DFT results

At the DFT (r2SCAN) level, La2WN3 (space group Immm) shows a N(E_F) including spin-orbit coupling of 0.39 per eV per atom and an E_coh (SOC) of 6.24 eV atom⁻¹.
At the DFT (r2SCAN) level, Pd5AuSe8 (space group F-43m) shows a N(E_F) including spin-orbit coupling of 0.49 per eV per atom.
According to r²SCAN+rVV10, RbOs2O8 (space group P-1) has a N(E_F) including spin-orbit coupling of 0.38 per eV per atom and an E_coh (SOC) of 4.88 eV atom⁻¹.
According to DFT (r2SCAN), Mg2Hf2Ir3 (space group R-3m) has a N(E_F) including spin-orbit coupling of 0.54 per eV per atom and an E_coh (SOC) of 5.70 eV atom⁻¹.